* TlBa₂TaO₆ (Fm-3m, cubic): r²SCAN calculated band gap 2.9 eV
* CsZn5Cl11 (C2/m): r2SCAN+rVV10 volume 25 Å³ per atom
* LiCa₂PuS₄ (P2/m, monoclinic): r²SCAN electron mass (along b) 6.2 m_e, electron mass (at 3° from [101]) 29 m_e
* boron nitride (F-43m, cubic), S-H pair (S_N–Hᵢ): PBE0 (remark: S_N–H_i(+2) is lower with its parts further apart) transition level above valence band (+2/0) 2.91 eV
* green phase BaTm₂CuO₅: BLYP (remark: 4f moments left out) spin moment of Cu 0.53 μB
* LaRuSn (Pnma, orthorhombic): r²SCAN colour CIELAB (L*) 72, colour CIELAB (a*) 2, colour CIELAB (b*) -4, colour CIELAB (C*) 4
* K3NaMo2O8 (C2/c): r²SCAN formation energy -2.3 eV per atom
* Nb₆C₅/3C-SiC (001) interface: r²SCAN interface energy 2.63 J/m²
* Hg₄MnSe₅ (I-4, tetragonal): HSE06 calculated least direct gap 0.53 eV
* SrEuAg₂As₂ (P-3m1, trigonal): r²SCAN site moments (Eu) 6.89 μB
* Tl₂Sc₂TeS₆ (C2/m, monoclinic), at 300 kelvin: r2SCAN+rVV10 cubic forces at classical thermal displacements percent of harmonic 19, four phonon percent of heat carrying phonons scattering 19, tunnelling percent of conductivity 18
* tetragonal dibarium magnesium disilicate: r²SCAN (remark: signs depend on the cell's orientation) ions' part of the Pockels coefficient (r41) 0.27 pm/V, ions' part of the Pockels coefficient (r63) 0.15 pm/V
* BaAg2Al2 (I4/mmm): PBEsol lowest optical phonon at the zone centre (negative if imaginary) 74.70 cm⁻¹
* beta-acetonitrile (methyl cyanide), at p = 3 GPa: PBEsol+D3(BJ) hole mass (harmonic mean over directions) 1.206 m_e
* lanthanum orthotantalate (Pbca, orthorhombic), hole carriers: HSE06 + SOC Seebeck coefficient at 300 K (doping 1e+18 per cm³) 534 μV/K, Seebeck coefficient at 300 K (doping 1e+19 per cm³) 342 μV/K, Seebeck coefficient at 300 K (doping 1e+20 per cm³) 197 μV/K, Seebeck coefficient at 300 K (doping 1e+21 per cm³) 110 μV/K
* Nb₂ZnC (P6₃/mmc, hexagonal): r²SCAN wavelength (dip in reflectance) 440 nm, reflectance (dip in reflectance) 44 %
* KLaGeSe4 (P21): r2SCAN+rVV10 field gradient Vzz (K) 0.86 ×10²¹ V/m², field gradient's asymmetry (K) 0.30, quadrupole coupling size (K) 1.25 MHz, highest NQR line (K) 0.635 MHz, field gradient Vzz (La) -6.79 ×10²¹ V/m², field gradient's asymmetry (La) 0.46
* C9H8OS (P212121): r2SCAN+rVV10 energy above hull 310 meV/atom, cohesive energy 4.91 eV/atom, density 1.37 g/cm³
* Y₂Bi₁₂HfRuO₂₄ (R-3, rhombohedral): r²SCAN net magnetic moment 0.0 μB per atom
* FrLa₂F₇ (Cmmm, orthorhombic): r²SCAN mean electron effective mass 0.60 electron masses
* GdMn₂Ge₂ (I4/mmm, tetragonal): r²SCAN unscreened plasma energy of free electrons 2.31 eV, lowest plasmon 16.11 eV, sunlight absorbed by an opaque piece 53 %, daylight through a 10 nm film 26 %, mean interband ε2 from 800 to 2500 nm 20
* BeSnGe2P4 (I-4): r²SCAN lowest optical phonon at the zone centre (negative if imaginary) 78.76 cm⁻¹
* ScRhCuSi₂ (I-4m2, tetragonal): PET-OMAD-S (machine-learned potential) volume 15 Å³ per atom
* Ag3AuSe3 (P-1): r²SCAN states at Fermi level with spin-orbit coupling 0.44 per eV per atom
* argyrodite Ag₇PSe₆: HSE06 calculated band gap 1.4 eV
* Au₂Zn₃Cu₃ (Pmmm, orthorhombic), superlattice, 1/1 stacking: BEEF-vdW formation energy -0.1 eV per atom
* ZrHSI (R3m): r2SCAN+rVV10 energy above hull 0.0 meV/atom, cohesive energy 4.42 eV/atom, density 5.28 g/cm³, formation energy with spin-orbit coupling -1.203 eV/atom
* Mg₈In₃ (C2/m, monoclinic): r²SCAN resistivity times mean free path along worst axis 12.4 ×10⁻¹⁶ Ω m²
* sodium tetrachlorogallate (P2₁2₁2₁, orthorhombic), hole carriers: HSE06 + SOC (remark: The holes are so heavy that they may hop rather than move in bands, which the calculation assumes) highest power factor over relaxation time (300 K) 5.8 ×10¹⁰ W/(m K² s), highest power factor over relaxation time (600 K) 7.7 ×10¹⁰ W/(m K² s), highest power factor over relaxation time (900 K) 7.8 ×10¹⁰ W/(m K² s)
* TlBS2 (R-3m): r²SCAN shear modulus 11.7 GPa, Young's modulus 29.7 GPa, Poisson ratio 0.27, density 5.42 g/cm³, hydrostatic bulk modulus 21.4 GPa, universal anisotropy index 3.7
* VMoRuPt (Pmmm, orthorhombic): r²SCAN colour CIELAB (L*) 84, colour CIELAB (a*) 1, colour CIELAB (b*) 0.00, colour CIELAB (C*) 1
* MoSi2-type Ti2Pd (I4/mmm): GAM (remark: without LO-TO splitting) highest zone-center phonon frequency 311 cm⁻¹